Simulation summary

Task: estimate the r2SCAN+U+rVV10 result for Cl9 Mn2 Pb1 Tl3 (P-3m1, #164).
Answer: energy above hull 57 meV/atom, density 4.92 g/cm³ and formation energy with spin-orbit coupling -1.306 eV/atom